DFT results

Task: estimate the HSE06 result for C$_{40}$H$_{24}$N$_6$O$_8$Zn$_2$ in P$\bar{1}$, #2.
Answer: theoretical E$_g$ 3.6 eV